{"compound": "cubic GaGd₃O", "space_group": "Pm-3m", "method": "r2SCAN meta-GGA", "remark": "not the ground state", "volume of the unit cell (5 atoms) [Å³]": 107.9}
{"compound": "orthorhombic MnNi₃Pd", "space_group": "Imm2", "method": "PET-OMat-S (machine-learned potential)", "unit cell volume [Å³]": 122.4, "number of formula units Z": 2}
{"compound": "cubic SSnTe", "space_group": "F-43m", "method": "r2SCAN meta-GGA", "conventional cell volume [Å³]": 1408, "number of formula units Z": 16}
{"compound": "trigonal CMn₃N₂Ti₉", "space_group": "P-3m1", "method": "r2SCAN meta-GGA", "unit cell volume [Å³]": 212.7, "number of formula units Z": 1, "volume per atom [Å³]": 14.18}
{"compound": "tetragonal CoFe₃Pt₄", "space_group": "I4/mmm", "method": "r2SCAN meta-GGA", "remark": "not the ground state", "unit-cell volume (Z = 2) [Å³]": 220.9}
{"compound": "trigonal AlBeF₆Li", "space_group": "P312", "method": "r2SCANh", "unit cell volume [Å³]": 74.61, "number of formula units Z": 1, "volume per atom [Å³]": 8.290}
{"compound": "trigonal Cl₆CsInMn", "space_group": "P312", "method": "PET-OMat-S (machine-learned potential)", "cell volume V [Å³]": 303.5, "number of atoms in the cell": 9}
{"compound": "trigonal C₆Mo₃NbTa₂", "space_group": "P-3m1", "method": "PET-OMAD-S (machine-learned potential)", "conventional cell volume [Å³]": 126.8, "number of atoms in the cell": 12}
{"compound": "rutile GeO₂", "space_group": "P4₂/mnm", "method": "vdW-DF-cx", "unit cell volume [Å³]": 58.60, "number of formula units Z": 2}
{"compound": "rhombohedral AlAu₆Ba₂Bi", "space_group": "R-3m", "method": "r2SCAN meta-GGA", "volume of the unit cell (hexagonal axes, 60 atoms) [Å³]": 1552}
{"compound": "gamma-Ge₃N₄", "space_group": "Fd-3m", "method": "DFT-LDA", "conventional cell volume (Z = 8) [Å³]": 558.6, "volume per atom [Å³]": 9.975}
{"compound": "orthorhombic AgSrTe₃Y", "space_group": "Cmcm", "method": "r2SCAN meta-GGA", "unit cell volume (24 atoms) [Å³]": 750.0}
{"compound": "SrGaPO", "space_group": "P63mc", "method": "r2SCAN meta-GGA", "unit cell volume (Z = 2) [Å³]": 156.7, "volume per atom [Å³]": 19.59}
{"compound": "tetragonal Cl₆CuTi", "space_group": "P-42₁m", "method": "r2SCAN+U+rVV10", "unit-cell volume (Z = 2) [Å³]": 430.1, "volume per atom [Å³]": 26.88}
{"compound": "trigonal Cd₂SSe", "space_group": "P3m1", "method": "DFT (PBEsol)", "unit cell volume [Å³]": 105.9, "number of formula units Z": 1}
{"compound": "tetragonal GeLa₂MoO₈", "space_group": "I-4", "method": "DFT (PBEsol)", "cell volume V (Z = 2) [Å³]": 321.3, "volume per atom [Å³]": 13.39}
{"compound": "α-ClCs", "space_group": "Pm-3m", "method": "LAK", "conventional cell volume [Å³]": 70.66, "number of atoms in the cell": 2, "volume per atom [Å³]": 35.33}
{"compound": "ScCu2Al3", "space_group": "P6/mmm", "method": "DFT (PBEsol)", "conventional cell volume [Å³]": 92.65, "number of atoms in the cell": 6, "volume per atom [Å³]": 15.44}
{"compound": "Al2B3P4As", "space_group": "R3m", "method": "r2SCAN+D3(BJ)", "cell volume V (hexagonal axes, Z = 3) [Å³]": 458.4}
{"compound": "tetragonal SSe₂Zn₃", "space_group": "I-4m2", "method": "HSE06 hybrid DFT", "cell volume (12 atoms) [Å³]": 264.6}
{"compound": "Li3ClI2", "space_group": "Imm2", "method": "MACE-MPA-0 (machine-learned potential)", "cell volume V (Z = 2) [Å³]": 348.3}
{"compound": "orthorhombic NiPdTi₂", "space_group": "Pmm2", "method": "r2SCAN meta-GGA", "volume of the unit cell (Z = 1) [Å³]": 57.84}
{"compound": "monoclinic CrMgO₄V", "space_group": "C2/c", "method": "PBE+U", "cell volume V [Å³]": 309.1, "number of atoms in the cell": 28}
{"compound": "Pb2ZrSiO6", "space_group": "Amm2", "method": "DFT (PBE)", "unit cell volume [Å³]": 277.5, "number of formula units Z": 2}